First-principles data

Formula, Space group, Case, Theory, Remark, Result
Al2SrSiO3N2, "P2_12_12_1, #19", -, r²SCAN, signs depend on the cell's orientation, r52^ion 0.30 pm/V; r41^ion -0.04 pm/V; r63^ion -0.11 pm/V
In2MgBa5, "I4/mcm, #140", -, r²SCAN, -, Ba 5d partial density of states at the Fermi level per eV per Ba atom 0.69; In 5s partial density of states at the Fermi level per eV per In atom 0.019; In 5p partial density of states at the Fermi level per eV per In atom 0.95
Hf2Pd2InSb, I-42d, "(001) surface, ending in 2 Pd over Hf2InSb, from the bulk band edges", HSE, -, CBM depth below vacuum 3.70 eV
NaSH, P21/m, -, r²SCAN, -, K_0 23 GPa
SnCu2AgF8, "C2/m, #12", -, HSE, -, size of the largest magnetic moment inside any copper atomic sphere 0.44 μB
WBaAs3, "C2/m, #12", under 4.5 GPa pressure, GGA-PBEsol, without LO-TO splitting, highest phonon wavenumber at q = 0 (without LO–TO splitting) 304 cm-1
CdHgMg2S4, "I-42m, #121", "sulfur vacancy, at the defect's most favorable μ limit", r²SCAN with HSE06 band edges, further charges may be stable, formation energy in the +2 charge state with the Fermi level at the valence band maximum -0.34 eV; formation energy in the +1 charge state with the Fermi level at the valence band maximum 1.42 eV; formation energy in the 0 charge state with the Fermi level at the valence band maximum 2.12 eV
BiPd40Mg8Sb7, "I4/mmm, #139", -, r²SCAN, -, magnetization M 0.00 μB/atom